r2SCAN predicts that CdGaSbO5 (C2/c) has an average Bader charge of Cd of 1.39 e, an average Bader charge of Ga of 1.96 e, an average Bader charge of Sb of 3.12 e and an average Bader charge of O of -1.29 e.
r2SCAN gives monoclinic AlNbO4 (C2/m) an average Bader charge of Al of 2.60 e, an average Bader charge of Nb of 2.86 e and an average Bader charge of O of -1.37 e.
r2SCAN predicts that CaNi2Al10 (Cmcm) has an average Bader charge of Ca of 1.29 e, an average Bader charge of Ni of -2.42 e and an average Bader charge of Al of 0.36 e.
r2SCAN gives V2Mo6Cr (P-3m1) an average Bader charge of V of 0.62 e, an average Bader charge of Mo of -0.25 e and an average Bader charge of Cr of 0.23 e.
r2SCAN+rVV10 gives C22H22CuN8O4 (P-1) an average Bader charge of Cu of 1.11 e, an average Bader charge of C of 0.46 e, an average Bader charge of O of -1.15 e, an average Bader charge of N of -1.06 e and an average Bader charge of H of 0.09 e.
r2SCAN gives hexagonal PaPuGa6 (P-6m2) an average Bader charge of Pa of 1.44 e, an average Bader charge of Pu of 1.17 e and an average Bader charge of Ga of -0.43 e.
r2SCAN predicts that MgAu8Al2 (P-1) has an average Bader charge of Mg of 1.65 e, an average Bader charge of Au of -0.71 e and an average Bader charge of Al of 2.02 e.
r2SCAN+rVV10 predicts that cubic Rb4PaU3S12 (Im-3m) has an average Bader charge of Rb of 0.85 e, an average Bader charge of Pa of 2.33 e, an average Bader charge of U of 2.17 e and an average Bader charge of S of -1.02 e.
r2SCAN+U gives rhombohedral K2NiRh3F12 (R-3m) an average Bader charge of K of 0.94 e, an average Bader charge of Ni of 1.52 e, an average Bader charge of Rh of 1.55 e and an average Bader charge of F of -0.67 e.
r2SCAN predicts that rhombohedral Sr2MgAl3 (R-3m) has an average Bader charge of Sr of 1.21 e, an average Bader charge of Mg of 1.19 e and an average Bader charge of Al of -1.20 e.
r2SCAN+rVV10 predicts that CsAgSnBr6 (P312) has an average Bader charge of Cs of 0.88 e, an average Bader charge of Ag of 0.54 e, an average Bader charge of Sn of 1.81 e and an average Bader charge of Br of -0.54 e.
r2SCAN gives cubic YMgAgCd (F-43m) an average Bader charge of Y of 1.56 e, an average Bader charge of Mg of 1.47 e, an average Bader charge of Ag of -1.58 e and an average Bader charge of Cd of -1.45 e.
r2SCAN predicts that Y3Zn (Cmcm) has an average Bader charge of Zn of -2.21 e.
r2SCAN+rVV10 gives triclinic AgPI3 (P-1) an average Bader charge of Ag of 0.32 e, an average Bader charge of P of 0.23 e and an average Bader charge of I of -0.18 e.
r2SCAN+U+rVV10 gives triclinic Cu(NO3)2·6H2O (P-1) an average Bader charge of N of 0.90 e, an average Bader charge of H of 0.64 e, an average Bader charge of Cu of 1.35 e and an average Bader charge of O of -0.90 e.
r2SCAN gives trigonal Ti3NbSn2C2 (P3m1) an average Bader charge of Ti of 1.50 e, an average Bader charge of Nb of 1.23 e, an average Bader charge of Sn of -0.82 e and an average Bader charge of C of -2.04 e.
r2SCAN gives rhombohedral Mg2B (R-3m) an average Bader charge of B of -1.09 e.
r2SCAN+rVV10 predicts that rhombohedral K4Y3SbSe8 (R-3m) has an average Bader charge of K of 0.79 e, an average Bader charge of Y of 1.97 e, an average Bader charge of Sb of 1.10 e and an average Bader charge of Se of -1.28 e.
r2SCAN predicts that cubic NbWMoCr (F-43m) has an average Bader charge of Nb of 0.71 e, an average Bader charge of W of -0.46 e, an average Bader charge of Mo of -0.34 e and an average Bader charge of Cr of 0.10 e.
r2SCAN predicts that Y5Co19 (R-3m) has an average Bader charge of Y of 1.60 e and an average Bader charge of Co of -0.42 e.
r2SCAN predicts that Hf8ON2 (C2/m) has an average Bader charge of Hf of 0.69 e, an average Bader charge of O of -1.52 e and an average Bader charge of N of -2.01 e.
r2SCAN predicts that orthorhombic LaAu2Sb (Pmmn) has an average Bader charge of La of 1.65 e, an average Bader charge of Au of -0.80 e and an average Bader charge of Sb of -0.04 e.
r2SCAN+U gives triclinic BaFeSn2F8 (P-1) an average Bader charge of Ba of 1.71 e, an average Bader charge of Fe of 1.61 e, an average Bader charge of Sn of 1.60 e and an average Bader charge of F of -0.81 e.
r2SCAN+U+rVV10 gives monoclinic MoOI2 (C2/m) an average Bader charge of Mo of 1.80 e, an average Bader charge of O of -1.06 e and an average Bader charge of I of -0.37 e.